Simulation summary

BaIrIn3 (I4mm) by DFT-r2SCAN → imaginary part of the interband dielectric function at 0.5 eV 59, imaginary part of the interband dielectric function at 0.75 eV 37, imaginary part of the interband dielectric function at 1 eV 37, imaginary part of the interband dielectric function at 1.25 eV 29, imaginary part of the interband dielectric function at 1.5 eV 20, imaginary part of the interband dielectric function at 2 eV 10
DyCsGeBr6 (No. 149) by r2SCAN+rVV10 → electron DOS effective mass 2.4 mₑ, effective conduction band density of states (300 K) 9.5e+19 cm⁻³, CB1–CB2 separation 0.24 eV, hole eff. mass 20 mₑ, density of states effective mass of holes 16 mₑ, effective valence band density of states (300 K) 1.6e+21 cm⁻³
SiO2 (No. 4), pressurized to 16 GPa by DFT-r2SCAN → static k value 4.7; vs observed: SiO2 (amorphous) at ambient pressure: static permittivity 3.9 (298 K)
C16H12ClNO3 (P-1) by r2SCAN+rVV10 → energy above the ground-state hull 245 meV/atom, cohesion energy 5.22 eV atom⁻¹, density 1.54 g/cm^3
MgCaBaTe3 (No. 63), +3% equibiaxial strain in (100), other strain components zero by HSEsol → theoretical Eg (direct) 2.413 eV
Ag2MgSc (No. 225) by DFT-r2SCAN → partial DOS of Sc 3d states at EF per eV and Sc atom 1.42, partial DOS of Ag 4d states at EF per eV and Ag atom 0.055
amorphous Al2O3 with a CaTa metal gate by r2SCAN with HSE06 band edges (remark: a learned potential made the glass; doubtful) → ΦBp 5.122 eV
NbO(AsO4) (P4/n) by DFT-HSE06 → theoretical lowest direct bandgap 5.06 eV, theoretical energy gap including spin-orbit interaction 4.83 eV
KCsS (No. 62) by r2SCAN+rVV10 → cell volume per atom 34.0 Å^3/atom
monoclinic BiBaO3 (No. 12) by SCAN → theoretical Eg (direct) 1.175 eV
CaGeF4 (No. 38) by r2SCAN shifted to the HSE06 gap → direct optical absorption onset E_onset at 1 μm⁻¹ 6.03 eV, theoretical blueshift of the absorption onset from the bandgap 0.83 eV, direct optical absorption onset E_onset at 10 μm⁻¹ 6.13 eV, α_dir(589 nm) 0.00 per μm, ideal PCE at 0.5 μm absorber thickness (direct transitions only) 0.0 %
V2Ca2BaO8 (No. 148), temp. 300 K by DFT-r2SCAN → lattice thermal conductivity κL 2.1 W/m-K, isotope-pure lattice thermal conductivity (LTC) 2.2 W/m-K, κ_lat (grain size 100 nm) 1.8 W/m-K, thermal diffusivity of the lattice 0.93 mm²/s, volumetric heat capacity at constant volume 2.32 MJ/(m³ K), heat-capacity-weighted anharmonic linewidth (% of frequency) 3.0
zinc-blende AlAs (F-43m) by DFT-r2SCAN → average linear thermal expansion coefficient at 1000 K 5.5 10⁻⁶/K, average linear thermal expansion coefficient at 1300 K 5.6 10⁻⁶/K
TiLa2Rb2S6 (No. 12) by r2SCAN+rVV10 shifted to the HSE06 gap → theoretical blueshift of the absorption onset from the bandgap 0.17 eV, direct optical absorption onset E_onset at 10 μm⁻¹ 2.82 eV, α_dir(589 nm) 0.00 per μm, ideal PCE at 0.5 μm absorber thickness (direct transitions only) 8.3 %
TaCu4Al3 (P4/mmm) by DFT-r2SCAN → elastic modulus C44 123.4 GPa, Voigt-Reuss-Hill Poisson ratio ν_VRH 0.280, vL (polycrystal) 5.671 km s⁻¹, isotropic aggregate VS 3.136 km s⁻¹, elastic Debye temperature θD 439.1 K
NbCrO5 (No. 5) by r2SCAN+U+rVV10 → density 4.36 g/cm^3, energy relative to competing phases 71 meV/atom
VPd14Zn (P4/mmm) by DFT-r2SCAN → mean V Bader volume 9.9 Å³, mean Pd Bader volume 15.3 Å³, mean Zn Bader volume 10.9 Å³
In2CuAgTe4 (No. 82) by r2SCAN+rVV10 → mean Ag Bader volume 25.2 Å³, mean Cu Bader volume 17.2 Å³, mean In Bader volume 24.8 Å³, mean Te Bader volume 40.2 Å³
Ag8CaSr3 (No. 5), pressurized to 0.5 GPa by DFT-r2SCAN → longest Ag–neighbour distance in the first coordination sphere 3.519 Å, change in cell volume -1.010 %
VHfSi (No. 139) by DFT-r2SCAN → net magnetic moment μ 0.00 μ_B/atom
PtLi2H6 (No. 225), platinum interstitial, reservoirs: phases into which the host would decompose by r2SCAN with HSE06 band edges (remark: further charges may be stable) → formation energy at the VBM for charge state -2 9.01 eV
B6As3PSb2 (No. 1) by r2SCAN+D3(BJ)-ATM → conduction-band effective mass 0.29 mₑ
film of PtGe(001) [Pnma] on In6S7(100) [P2_1/m] by r2SCAN+rVV10 (remark: this method failed a lab check: work of separation) → work of separation (WoS) 1.26 J/m²
Al2Ru (No. 70) by DFT-r2SCAN → vib. free energy (50 K) 51 meV/atom, vib. free energy (100 K) 50 meV/atom, vib. free energy (200 K) 40 meV/atom, vib. free energy (298 K) 22 meV/atom, vib. free energy (600 K) -73 meV/atom, vib. free energy (1000 K) -257 meV/atom
NaFeSe2O6 (No. 62) by r2SCAN+U → electron DOS effective mass 16 mₑ, effective conduction band density of states (300 K) 1.5e+21 cm⁻³, gap to the next-higher conduction band in the same spin channel 0.00 eV, hole eff. mass 4.5 mₑ, density of states effective mass of holes 7.2 mₑ, effective valence band density of states (300 K) 4.9e+20 cm⁻³
Al2Ag4TiSc (No. 123) by DFT-r2SCAN → magnitude of the Ti quadrupole coupling constant 0.444 MHz, highest Ti NQR frequency 0.095 MHz, principal component of the electric field gradient at the silver site -0.95 ×10²¹ V/m², silver electric field gradient (EFG) asymmetry parameter 0.82
ScHfFe2 (P4/mmm) by DFT-r2SCAN → dip position in the reflection spectrum 470 nm, R_min at the reflectivity dip 46 %
V3Ta2Si (No. 194) by PBEsol with spin–orbit coupling → Tc assuming an effective Coulomb repulsion μ* of 0.10 9.8 K, Tc assuming an effective Coulomb repulsion μ* of 0.16 5.6 K
RuCrVNb (No. 99) by DFT-r2SCAN → spontaneous magnetization 0.010 T, spin polarization of the density of states at the Fermi level -43 %
amorphous Ga2O3, Ta on Ga's site, mean over sites by DFT-r2SCAN (remark: the same calculation in HSE06 failed its lab check; a learned potential made the glass; only 2 of 6 sites gave a value) → (0/+1) donor level above the valence band 2.91 eV
Al4GaTi (No. 36) by DFT-r2SCAN → ε1 at 633 nm -2.0, imaginary dielectric function ε2(633 nm) 34
Mn3Co3Sb4Te2 (P-3m1) by DFT-r2SCAN → cell volume per atom 20.4 Å^3/atom